DFT results

Compound & Symmetry & Case & Functional & Result \\
\hline
ScNi$_{7}$ & No. 225 & - & DFT (r2SCAN) & formation energy -0.10 eV per atom \\
Rb2HfO2(OH)2 & C2/m & - & DFT (r2SCAN) & field gradient Vzz (Rb) 6.31 ×10²¹ V/m²; field gradient's asymmetry (Rb) 0.22; quadrupole coupling size (Rb) 20.4 MHz; highest NQR line (Rb) 10.3 MHz; field gradient Vzz (Hf) -24.7 ×10²¹ V/m²; field gradient's asymmetry (Hf) 0.67 \\
Sc$_{2}$CuAlO$_{5}$ & No. 156 & - & hybrid DFT (HSE06) & calculated smallest direct gap 1.460 eV \\
Y$_{3}$CuGeS$_{7}$ & No. 173 & germanium antisite on the yttrium site (Ge$_\text{Y}$) & r²SCAN with HSE06 band edges & unpaired electrons (charge 0) 1; unpaired electrons (charge -1) 0.00 \\